Mg2ZnAl3 (space group Cm); DFT-r2SCAN; EFG Vzz (Zn) -2.34 ×10²¹ V/m²; EFG asymmetry parameter η at the Zn site 0.15; abs(CQ) for Zn 6.91 MHz; max. NQR freq. (Zn) 2.06 MHz
Tl3Bi2SbSe6 (space group No. 12); r2SCAN+rVV10 shifted to the HSE06 gap; static index of refraction (electronic only) 4.30; high-frequency relative permittivity 18.5; real part of the complex refractive index at 589 nm 5.29; birefringence in the long-wavelength limit 0.154; double refraction for 589 nm light 0.097; direct optical absorption onset E_onset at 1 μm⁻¹ 0.78 eV
BaCoGa6 (space group No. 123); DFT-r2SCAN; calculated energy band gap 0.00 eV
Ba2MgP2 (space group No. 36), neutral Mg monovacancy (V_Mg), Mg-rich; r2SCAN+rVV10; defect formation energy 3.00 eV
CaMg14FeO16 (space group No. 123); r2SCAN+U; energy above hull (E_hull) 43 meV/atom; ρ 3.71 g/cm^3
titanium monotelluride (space group No. 109), on the lattice of HfTe; DFT-r2SCAN; calculated energy band gap 0.00 eV
LaCo4B (space group No. 191), neutral B monovacancy (V_B), B-rich; DFT-r2SCAN; defect formation energy 1.81 eV
ScPtIn (space group No. 189); DFT-r2SCAN; bulk modulus B0 120 GPa
Pb4FeSb6S14 (space group P21/c); DFT-r2SCAN; site-averaged Fe spin moment (incl. induced contributions) 4 Bohr magnetons
Mg2CdZnS4 (space group No. 156); DFT-PBEsol; elastic tensor component C13 44.83 GPa; elastic tensor component C33 101.7 GPa; elastic tensor component C44 16.45 GPa; Poisson's ratio from the Hill-averaged bulk and shear moduli 0.358; longitudinal wave velocity of the polycrystalline aggregate 5.160 km s⁻¹; transverse elastic wave velocity in the polycrystal 2.424 km s⁻¹
Li2Ni3RhO8 (space group No. 12); r2SCAN+U; Ni 3d PDOS per atom integrated over occupied states 8.0; centre of gravity of the occupied Ni 3d states with respect to the top of the valence band -4.07 eV; Rh 4d PDOS per atom integrated over occupied states 7.0; centre of gravity of the occupied Rh 4d states with respect to the top of the valence band -3.30 eV; O 2p PDOS per atom integrated over occupied states 4.9; centre of gravity of the occupied O 2p states with respect to the top of the valence band -3.95 eV
PrInO3 (space group Pnma), Mg on Pr's site; r2SCAN with HSE06 band edges; ZPL of the conduction-band-to-defect transition (initial charge state 0) 3.44 eV; Franck–Condon relaxation energy on electron trapping by the 0 charge state 1.24 eV; average phonon energy ⟨ħω⟩ for electron trapping at a defect of charge 0 47 meV; Huang–Rhys factor (lower bound) for electron capture in the 0 charge state 26.6; classical barrier for nonradiative electron capture in the 0 charge state 0.97 eV; emission peak energy for radiative electron capture in charge state 0 2.20 eV
CaRuInGe2 (space group No. 11), no spin; DFT-r2SCAN; ρ 6.33 g/cm^3; cohesive energy (E_coh) 4.13 eV atom⁻¹; D(EF) 0.415 per eV per atom
yttrium oxyfluoride (space group No. 62), positive charge carriers (holes); HSE06 + SOC; 300 K Seebeck coefficient when doped to 1e+18 carriers per cubic centimeter 696 uV/K; 300 K Seebeck coefficient when doped to 1e+19 carriers per cubic centimeter 499 uV/K; 300 K Seebeck coefficient when doped to 1e+20 carriers per cubic centimeter 310 uV/K; 300 K Seebeck coefficient when doped to 1e+21 carriers per cubic centimeter 173 uV/K
Cu3Au(100) (Pm-3m) contact to BeAl2O4(101) (Pnma), coincidence cell 2; r2SCAN+rVV10 with HSE06 band edges (remark: this method failed a lab check: a barrier's change between two metals on one substrate); φBn 4.36 eV; φBp 4.04 eV
Sc2Mg2Ti (space group No. 139); DFT-r2SCAN; Fermi-level density of states 0.47 per eV per atom
ordered Ga0.8Al0.2P (space group No. 160); DFT-PBEsol; direction-averaged hole mass mh (harmonic mean) 0.231 mₑ; arithmetic mean of the Voigt and Reuss shear moduli 51.66 GPa; Young's modulus (Voigt–Reuss–Hill average) 129.0 GPa; elastic tensor component C11 163.6 GPa; elastic tensor component C12 51.47 GPa
Zr3Ni4Si3Ge (space group Imm2), -3% biaxial strain in the (001) plane; v2-sregTM; N(E) within ~0.4 eV of EF 0.398 states/eV per atom
Sr2TiPbO6 (space group No. 14), neutral Pb monovacancy (V_Pb), 40-atom cell, from the pure elements; DFT-PBEsol; defect formation energy 7.62 eV
MgSc2Te4 (space group R-3m); r2SCAN+rVV10; net spin moment 0.00 μB per atom
RbLi2BiBr3Cl3 (space group No. 1), -0.5% biaxial strain in the (100) plane; evGW0@r2SCAN; calculated min. direct gap 6.050 eV
Sc3RuC4 on ZnSe(110); r2SCAN with HSE06 band edges (remark: this method failed its lab check); φBn 0.11 eV; φBp 2.18 eV
gadolinium titanium tantalate (space group No. 149), temperature: 300; DFT-HSE06 (remark: without scattering by spins); κph at room temperature along the most thermally conductive direction, from the BTE at the HSE06 level 3.40 W/(m·K); mean phonon thermal conductivity κph at room temperature for isotopically pure material (Boltzmann transport, HSE06) 3.05 W/(m·K); κph(300 K) along a from HSE06 Boltzmann transport calculations 3.40 W/(m·K); lattice thermal conductivity κb at room temperature from HSE06 BTE calculations 3.40 W/(m·K); κL,c (300 K, BTE, HSE06) 2.32 W/(m·K)
La11In9Al4 (space group Cmmm); DFT-r2SCAN; heat of formation -0.57 eV atom⁻¹